DFT results

DFT (PBE) predicts that K2CuNbSe4 in Fddd has a density of 3.76 g/cm³, an energy above competing phases of -5 meV/atom and a cohesive energy of 3.80 eV/atom. an independent-particle absorption spectrum (r2SCAN+rVV10, shifted to HSE06's gap) predicts that BaCaNI in #166 has an electronic permittivity by independent particles of 5.28, a long-wave birefringence by independent particles of 0.029, a long-wave refractive index by independent particles of 2.30, a spread of the onset of absorption between polarisations of 0.01 eV and a theoretical height of the onset of absorption above the band gap of 0.56 eV. r2SCAN+rVV10 predicts that CdZnGeSe4 in #82 (remark: without LO-TO splitting) has a highest zone-center phonon frequency of 283 cm-1. PBE+D3(BJ) predicts that a 2D sheet of Hf3S4Se2 in #12 (1L) has a cleavage energy of 0.39 J/m2. DFT-LDA gives Cd7ZnS8 in P3m1 (-0.8% biaxial strain in the (11-20) plane) a mean electron effective mass of 0.11 m_e. r2SCAN meta-GGA predicts that Zr2MoPd in #123 has a density of 8.60 g/cm³, an energy above competing phases of -12 meV/atom and a states at Fermi level of 0.60 per eV per atom. r2SCAN+rVV10 gives Bi2GaTe3Cl3 in R-3 (no spin) a density of 5.94 g/cm³ and a cohesive energy of 2.88 eV/atom. r2SCAN+rVV10 predicts that TiNI in #156 has an exfoliation energy of 20.8 meV/Å².